Simulation summary

| Formula | Symmetry | System | Theory | Computed band gap [eV] | experimental value |
|---|---|---|---|---|---|
| TaNi<sub>2</sub>Al<sub>5</sub> (100) surface | I4/mmm, tetragonal | 3.9 Å film | PBEsol | 0.00 | - |
| SrNi<sub>4</sub>O<sub>8</sub> | R-3m, rhombohedral | - | r2SCANh | 1.19 | - |
| Ca3LaAs3 | R3c | - | G0W0 with spin-orbit coupling | 1.12 | - |
| La3NbO7 | Pnma | - | HSE06 | 4.62 | La3NbO7 (phase not stated): band gap 3.9 eV (powder) |